With r²SCAN+D4, we obtain for rhombohedral Au4HPt (space group #166) a unit cell volume (hexagonal axes) of 540.7 Å³, a number of atoms in the cell of 36 and a volume per atom of 15.02 Å³.

Calculations on monoclinic CCl4 (carbon tetrachloride) (space group #15) with rVV10 yield a unit-cell volume (Z = 4) of 476.9 Å³ and a volume per atom of 23.84 Å³.